Computed values

formula	space group	system	functional	remark	result
Li2SnSe3	Cc	electrons	r²SCAN+SOC	-	Seebeck coefficient at 600 K (doping 1e+18 per cm³) -494 μV/K; Seebeck coefficient at 600 K (doping 1e+19 per cm³) -303 μV/K; Seebeck coefficient at 600 K (doping 1e+20 per cm³) -156 μV/K; Seebeck coefficient at 600 K (doping 1e+21 per cm³) -78 μV/K
Mg2Ba2Sb3	C2/m, monoclinic	mobile holes (h⁺)	HSE06+SOC	-	Seebeck coefficient at 600 K (doping 1e+18 per cm³) 537 μV/K; Seebeck coefficient at 600 K (doping 1e+19 per cm³) 359 μV/K; Seebeck coefficient at 600 K (doping 1e+20 per cm³) 163 μV/K
VBaO3Cl	Pnma, orthorhombic	mobile holes (h⁺)	HSE06+SOC	-	Seebeck coefficient at 600 K (doping 1e+18 per cm³) 759 μV/K; Seebeck coefficient at 600 K (doping 1e+19 per cm³) 560 μV/K; Seebeck coefficient at 600 K (doping 1e+20 per cm³) 361 μV/K; Seebeck coefficient at 600 K (doping 1e+21 per cm³) 159 μV/K
Ag2TeSe2S	Cc, monoclinic	mobile holes (h⁺)	HSE06+SOC	-	Seebeck coefficient at 600 K (doping 1e+18 per cm³) 633 μV/K; Seebeck coefficient at 600 K (doping 1e+19 per cm³) 436 μV/K; Seebeck coefficient at 600 K (doping 1e+20 per cm³) 246 μV/K; Seebeck coefficient at 600 K (doping 1e+21 per cm³) 95 μV/K
perovskite NiLiH3	-	mobile holes (h⁺)	HSE06+SOC	-	Seebeck coefficient at 600 K (doping 1e+18 per cm³) -3 μV/K; Seebeck coefficient at 600 K (doping 1e+19 per cm³) -3 μV/K; Seebeck coefficient at 600 K (doping 1e+20 per cm³) -3 μV/K; Seebeck coefficient at 600 K (doping 1e+21 per cm³) -3 μV/K
WIn6O12	R-3, rhombohedral	mobile holes (h⁺)	HSE06+SOC	The holes are so heavy that they may hop rather than move in bands, which the calculation assumes	Seebeck coefficient at 600 K (doping 1e+18 per cm³) 867 μV/K; Seebeck coefficient at 600 K (doping 1e+19 per cm³) 669 μV/K; Seebeck coefficient at 600 K (doping 1e+20 per cm³) 471 μV/K; Seebeck coefficient at 600 K (doping 1e+21 per cm³) 275 μV/K
AgNO3	Pbca, orthorhombic	mobile holes (h⁺)	r²SCAN+SOC	-	Seebeck coefficient at 600 K (doping 1e+18 per cm³) 705 μV/K; Seebeck coefficient at 600 K (doping 1e+19 per cm³) 507 μV/K; Seebeck coefficient at 600 K (doping 1e+20 per cm³) 310 μV/K; Seebeck coefficient at 600 K (doping 1e+21 per cm³) 124 μV/K
AlI3O9	P6_3, hexagonal	electrons in the conduction band	HSE06+SOC	-	Seebeck coefficient at 600 K (doping 1e+18 per cm³) -632 μV/K; Seebeck coefficient at 600 K (doping 1e+19 per cm³) -435 μV/K; Seebeck coefficient at 600 K (doping 1e+20 per cm³) -247 μV/K; Seebeck coefficient at 600 K (doping 1e+21 per cm³) -99 μV/K
MgCs2H4	I4/mmm, tetragonal	electrons in the conduction band	HSE06+SOC	-	Seebeck coefficient at 600 K (doping 1e+18 per cm³) -608 μV/K; Seebeck coefficient at 600 K (doping 1e+19 per cm³) -411 μV/K; Seebeck coefficient at 600 K (doping 1e+20 per cm³) -224 μV/K; Seebeck coefficient at 600 K (doping 1e+21 per cm³) -94 μV/K
SnSrSiS4	P2_1/m, monoclinic	electrons in the conduction band	r²SCAN+SOC	-	Seebeck coefficient at 600 K (doping 1e+18 per cm³) -647 μV/K; Seebeck coefficient at 600 K (doping 1e+19 per cm³) -448 μV/K; Seebeck coefficient at 600 K (doping 1e+20 per cm³) -250 μV/K; Seebeck coefficient at 600 K (doping 1e+21 per cm³) -60 μV/K
Ge3TeSe2	P3m1, trigonal	mobile holes (h⁺)	r²SCAN+SOC	The undoped crystal's own electrons and holes change the coefficient by 10 μV/K or more up to 10¹⁸ per cm³ at 600 K and up to 10¹⁹ at 900 K, and the second set's often at heavier doping and lower temperature too. Those values, of which some even have their sign reversed, hang on the gap, and on giving electrons and holes the same relaxation time. r2SCAN usually makes a gap too narrow. HSE06 gives these bands a gap of 0.55 eV	Seebeck coefficient at 600 K (doping 1e+18 per cm³) 189 μV/K; Seebeck coefficient at 600 K (doping 1e+19 per cm³) 364 μV/K; Seebeck coefficient at 600 K (doping 1e+20 per cm³) 193 μV/K; Seebeck coefficient at 600 K (doping 1e+21 per cm³) 78 μV/K
Zn2CdMgS4	I-42m, tetragonal	electrons in the conduction band	HSE06+SOC	-	Seebeck coefficient at 600 K (doping 1e+18 per cm³) -388 μV/K; Seebeck coefficient at 600 K (doping 1e+19 per cm³) -200 μV/K; Seebeck coefficient at 600 K (doping 1e+20 per cm³) -64 μV/K
Cu3GaAl2Se6	C2	electrons	HSE06+SOC	-	Seebeck coefficient at 600 K (doping 1e+18 per cm³) -348 μV/K; Seebeck coefficient at 600 K (doping 1e+19 per cm³) -166 μV/K; Seebeck coefficient at 600 K (doping 1e+20 per cm³) -50 μV/K
Mg2SiO4	Fd-3m	holes	r²SCAN+SOC	-	Seebeck coefficient at 600 K (doping 1e+18 per cm³) 906 μV/K; Seebeck coefficient at 600 K (doping 1e+19 per cm³) 708 μV/K; Seebeck coefficient at 600 K (doping 1e+20 per cm³) 510 μV/K; Seebeck coefficient at 600 K (doping 1e+21 per cm³) 311 μV/K
orthorhombic ZnSb	Pbca, orthorhombic	mobile holes (h⁺)	HSE06+SOC	-	Seebeck coefficient at 600 K (doping 1e+18 per cm³) 434 μV/K; Seebeck coefficient at 600 K (doping 1e+19 per cm³) 265 μV/K; Seebeck coefficient at 600 K (doping 1e+20 per cm³) 105 μV/K
GaAs	P4_2/mnm, tetragonal	mobile holes (h⁺)	HSE06+SOC	-	Seebeck coefficient at 600 K (doping 1e+18 per cm³) 533 μV/K; Seebeck coefficient at 600 K (doping 1e+19 per cm³) 339 μV/K; Seebeck coefficient at 600 K (doping 1e+20 per cm³) 170 μV/K; Seebeck coefficient at 600 K (doping 1e+21 per cm³) 66 μV/K